Calculated properties

We ran r2SCAN+rVV10 on triclinic C6H13N3O11P2Zn2 [P-1, No. 2] and found that its nearest-neighbour H–O distance is 0.97 Å, its nearest-neighbour N–H distance is 1.03 Å, its nearest-neighbour H–C distance is 1.08 Å, its nearest-neighbour C–O distance is 1.25 Å, its nearest-neighbour C–C distance is 1.37 Å and its nearest-neighbour P–O distance is 1.52 Å.
When orthorhombic platinum(IV) selenide [Pbca, No. 61] is calculated with r2SCAN and r2SCAN+rVV10 (remark: has imaginary modes), the electronic contribution to the dielectric constant is 11.3, the index of refraction (n) is 3.36, the n_max − n_min is 1.057, the below-gap reflectance is 0.293, the αel is 12.7 Å³ per formula unit and the highest polar longitudinal optical phonon frequency is 246 cm⁻¹.
We ran optB88-vdW on trigonal LaCu2NaAs2 [P-3m1, No. 164] (on the lattice of NaCu2LaP2) and found that its near-Fermi-level density of states (DOS, window half-width ≈ 0.2 eV) is 0.143 states/eV per atom.
We ran r2SCAN+rVV10 shifted to the HSE06 gap on orthorhombic SnZnSrSe4 [Ama2, No. 40] and found that its RI at 589 nm (along a) is 2.59, its refractive index n along [010] at λ = 589 nm is 2.64 and its refractive index nc at 589 nm is 2.92.
When monoclinic InBiS2 [C2/m, No. 12] is calculated with HSE06+SOC, the intrinsic thermopower at 300 K is 15 μV/K, the intrinsic thermopower at 600 K is 26 μV/K and the intrinsic thermopower at 900 K is 23 μV/K.
We ran r2SCAN on CuAl2S4 [I-42m] and found that its electric field gradient Vzz at Cu is 2.45 ×10²¹ V/m², its Cu-site field-gradient asymmetry parameter is 0.00, its magnitude of the Cu quadrupole coupling constant is 13.0 MHz, its Cu NQR frequency ν_NQR (highest line) is 6.52 MHz, its electric field gradient Vzz at Al is 0.02 ×10²¹ V/m² and its electric field gradient Vzz at S is -4.67 ×10²¹ V/m².
We ran r2SCAN on rhombohedral Al2Pd7Ca3 [R-3m, No. 166] and found that its lightness (L*) is 81, its CIELAB a* is 2, its b* value is 5 and its CIELAB chroma C* is 5.
When monoclinic Al3LuCaO7 [P21, No. 4] is calculated with r2SCAN, the CBM effective mass is 0.46 m0.